Computed values

compound, space group, system, expt., functional, remark, result
Ag₃Ga₂La, C2/m, -, -, r²SCAN, -, electronic density of states at the Fermi level N(EF) 0.53 per eV per atom
perovskite potassium zinc trifluoride, Pm3̄m, -, -, r²SCAN, -, electron effective mass 0.47 m_0
FeAl2TiN4, P3m1, -, -, r²SCAN, -, heat of formation -1.3 eV per atom
CuIrMg, Imma, -, -, r²SCAN, -, "ε″ (interband, 0.5 eV) 63; ε″ (interband, 0.75 eV) 41; ε″ (interband, 1 eV) 34; ε″ (interband, 1.25 eV) 26; ε″ (interband, 1.5 eV) 21; ε″ (interband, 2 eV) 17"
Pt₆VZn, P4/mmm, -, -, r2SCAN+SOC, -, mL(V) with spins along the c direction 0.070 μ_B; m_orb(V) for M ∥ a 0.057 μ_B
(110)-oriented CdS₃Zn₂ surface, Cmc2₁, 5.8 Å thick layer, -, HSE06@PBE, -, VBM depth below vacuum 6.8 eV
GeSi₃TaTi, C2, -, -, GGA-PBEsol, -, softest optical mode frequency at q = 0 (negative if unstable) 134.9 cm-1; e-ph coupling constant 0.206; electron MFP at 300 K 18.57 nm
Al₄As₂O₉, Pbam, hole carriers, -, HSE06+SOC, -, thermoelectric power at 300 K and a carrier density of 1e+18 cm⁻³ 744 uV/K; thermoelectric power at 300 K and a carrier density of 1e+19 cm⁻³ 546 uV/K; thermoelectric power at 300 K and a carrier density of 1e+20 cm⁻³ 349 uV/K; thermoelectric power at 300 K and a carrier density of 1e+21 cm⁻³ 164 uV/K
Aurivillius-phase SrBi2Ta2O9, Cmc21, -, -, r²SCAN, -, electron effective mass along the c axis 0.36 m_0; electron mass parallel to the b-axis 0.39 m_0
W2B, I4/mcm, -, -, GGA-PBEsol, -, total magnetic moment per atom 0.0 Bohr magnetons per atom
Al₃Cu₅, Cmmm, -, -, r²SCAN, -, heat of formation -0.2 eV per atom
bcc elemental chromium, -, -, -, r²SCAN, -, "ε″ (interband, 0.5 eV) 12; ε″ (interband, 0.75 eV) 18; ε″ (interband, 1 eV) 21; ε″ (interband, 1.25 eV) 23; ε″ (interband, 1.5 eV) 29; ε″ (interband, 2 eV) 24"
Ag₂BeGeS₄, I4̄, -, -, r²SCAN, -, energy above the convex hull 0.0 meV atom⁻¹; E_coh per atom 3.69 eV per atom; density 4.47 g/cm^3
GaLa₅Te₈, I4̄, -, -, r2SCAN+SOC, "The undoped crystal's own electrons and holes change the coefficient by 10 μV/K or more up to 10¹⁸ per cm³ at 900 K, and the second set's often at heavier doping and lower temperature too. Those values hang on the gap, and on giving electrons and holes the same relaxation time. r2SCAN usually makes a gap too narrow. HSE06 gives these bands a gap of 1.38 eV", "relaxation-time-normalized electrical conductivity of the undoped crystal parallel to the a axis at 600 K 0.00010 ×10¹⁸ per Ω m s; relaxation-time-normalized electrical conductivity of the undoped crystal parallel to the a axis at 900 K 0.0074 ×10¹⁸ per Ω m s; σc/τ (undoped, 600 K) 3.7e-05 ×10¹⁸ per Ω m s; σc/τ (undoped, 900 K) 0.0030 ×10¹⁸ per Ω m s"
BaNd2Mn2O7, I4/mmm, -, -, r2SCAN+U, -, unscreened plasma frequency 2.28 eV; root-mean-square Fermi velocity 5.73 ×10⁵ m/s; λ × ρ0 56.1 ×10⁻¹⁶ Ω m²; minimum plasma frequency 0.36 eV; maximum plasma frequency 2.78 eV; ρλ product along the best axis 37.8 ×10⁻¹⁶ Ω m²
Co4NiAu, P4/mmm, -, -, r²SCAN, -, softest optical mode frequency at q = 0 (negative if unstable) 67.55 cm-1
ilmenite-type calcium metastannate, -, -, "CaSnO3 (orthorhombic, Pnma): longitudinal speed of sound 6.97 km/s (polycrystal); CaSnO3 (perovskite structure, Pnma): transverse speed of sound 3.87 km/s (polycrystal)", r²SCAN, -, Pugh's ratio B/G 2.24; P-wave velocity VP 6.54 km s⁻¹; shear wave velocity 3.46 km s⁻¹; mean acoustic wave velocity 3.87 km s⁻¹; Debye temperature TD 485 K; κ_min 1.3 W/mK
zinc aluminate spinel, Fd3̄m, "substitutional Li on the Zn site (Li_Zn), optimal growth conditions for forming the defect", -, r2SCAN with HSE06 band edges, further charges may be stable, E_form at the VBM (q = 0) 1.83 eV; E_form at the VBM (q = -1) 3.04 eV
ZrNbIn, I4mm, -, -, PET-OMat-S (machine-learned potential), -, average volume per atom 21 A^3/atom
BiFeO₆Pt, P3̄1c, 600 K, -, r2SCAN+U, -, lattice contribution to the thermal conductivity parallel to a 5.9 W/mK; κph ∥ b 5.9 W/mK; lattice thermal conductivity along [001] 5.4 W/mK
C₁₂H₈AuN₅O₃, C2, (001) in-plane biaxial strain of +1.5%, -, r2SCANh, -, calculated E_gap 2.2 eV
AgC₄InN₄, P4̄3m, -, -, r²SCAN, -, average volume per atom 26 A^3/atom
Na15Sn4ReO18F2, P2, -, -, r2SCAN+rVV10, -, total magnetic moment per atom 0.0 Bohr magnetons per atom
Al₄Ir₂Ti, R3̄m, with the lattice vectors of Ir₂CuAl₄, -, GGA-PBEsol, -, electronic density of states near the Fermi level (within about 0.2 eV) 0.326 states/eV per atom